First-principles data

With r²SCAN, we obtain for hexagonal Ru12Sc2P7 in P-6, no. 174 a superconducting gap of 0.15 meV, a London penetration depth of 120 nm, a coherence length of 190 nm, a Sommerfeld coefficient with phonon enhancement of 37 mJ/(K² mol of formula units), a states of both spins at Fermi level of 0.52 per eV per atom and a plasma energy of 2.0 eV. Calculations on hexagonal PtYP in P-6m2, no. 187 with r²SCAN yield a superconducting gap of 0.046 meV, a London penetration depth of 55 nm, a coherence length of 1900 nm, a Sommerfeld coefficient with phonon enhancement of 3.5 mJ/(K² mol of formula units), a states of both spins at Fermi level of 0.36 per eV per atom and a plasma energy of 4.2 eV. With PBEsol+SOC, we obtain for Ca2Au6Ge3 in P-62m a superconducting gap of 0.24 meV, a gap spread of 21 %, a London penetration depth of 74 nm, a coherence length of 260 nm, a Sommerfeld coefficient with phonon enhancement of 15 mJ/(K² mol of formula units) and a states of both spins at Fermi level of 0.35 per eV per atom. Calculations on orthorhombic In3Pd2Ba in Cmcm, no. 63 with r²SCAN yield a superconducting gap of 0.11 meV, a London penetration depth of 68 nm, a coherence length of 580 nm, a Sommerfeld coefficient with phonon enhancement of 12 mJ/(K² mol of formula units), a states of both spins at Fermi level of 0.54 per eV per atom and a plasma energy of 3.6 eV. Calculations on orthorhombic Sc4Se3S in Cmmm, no. 65 with r²SCAN yield a superconducting gap of 0.29 meV, a gap spread of 76 %, a London penetration depth of 69 nm, a coherence length of 210 nm, a Sommerfeld coefficient with phonon enhancement of 15 mJ/(K² mol of formula units) and a states of both spins at Fermi level of 0.50 per eV per atom. Calculations on CrB-type RuTh with PBEsol+SOC yield a superconducting gap of 0.017 meV, a London penetration depth of 63 nm, a coherence length of 3800 nm, a Sommerfeld coefficient with phonon enhancement of 4.2 mJ/(K² mol of formula units), a states of both spins at Fermi level of 0.64 per eV per atom and a plasma energy of 3.7 eV. With r²SCAN, we obtain for hexagonal Al3Zr5C in P6_3/mcm, no. 193 a superconducting gap of 1.1 meV, a gap spread of 110 %, a London penetration depth of 84 nm, a coherence length of 30 nm, a Sommerfeld coefficient with phonon enhancement of 32 mJ/(K² mol of formula units) and a states of both spins at Fermi level of 0.69 per eV per atom. With r²SCAN, we obtain for SnZr2C MAX phase a superconducting gap of 0.019 meV, a London penetration depth of 47 nm, a coherence length of 5500 nm, a Sommerfeld coefficient with phonon enhancement of 4.6 mJ/(K² mol of formula units), a states of both spins at Fermi level of 0.36 per eV per atom and a plasma energy of 4.9 eV. With r²SCAN, we obtain for orthorhombic Rh5Ca2B4 in Fmmm, no. 69 a superconducting gap of 1.2 meV, a gap spread of 95 %, a London penetration depth of 73 nm, a coherence length of 42 nm, a Sommerfeld coefficient with phonon enhancement of 18 mJ/(K² mol of formula units) and a states of both spins at Fermi level of 0.41 per eV per atom. With r²SCAN, we obtain for HfTe3 in P21/m a superconducting gap of 0.54 meV, a gap spread of 150 %, a London penetration depth of 90 nm, a coherence length of 120 nm, a Sommerfeld coefficient with phonon enhancement of 5.8 mJ/(K² mol of formula units) and a states of both spins at Fermi level of 0.35 per eV per atom. Calculations on orthorhombic AlIrRhY2 in Imm2, no. 44 with r²SCAN yield a superconducting gap of 0.19 meV, a gap spread of 100 %, a London penetration depth of 69 nm, a coherence length of 320 nm, a Sommerfeld coefficient with phonon enhancement of 9.0 mJ/(K² mol of formula units) and a states of both spins at Fermi level of 0.50 per eV per atom. Calculations on NiSb3 in Im-3 with r²SCAN yield a superconducting gap of 0.052 meV, a London penetration depth of 61 nm, a coherence length of 1400 nm, a Sommerfeld coefficient with phonon enhancement of 7.9 mJ/(K² mol of formula units), a states of both spins at Fermi level of 0.59 per eV per atom and a plasma energy of 3.9 eV. With GGA-PBEsol, we obtain for Nb7As4 in C2/m a superconducting gap of 0.40 meV, a gap spread of 35 %, a London penetration depth of 99 nm, a coherence length of 88 nm, a Sommerfeld coefficient with phonon enhancement of 24 mJ/(K² mol of formula units) and a states of both spins at Fermi level of 0.58 per eV per atom.